At the r²SCAN level, cubic Au2 Mg1 Mn1 in Fm-3m, No. 225 shows a conventional cell volume (Z = 4) of 270.9 Å³.

At the r²SCAN level, tetragonal Ga2 Hf1 Ir5 in I4/mmm, No. 139 shows a unit cell volume (16 atoms) of 233.4 Å³ and a volume per atom of 14.59 Å³.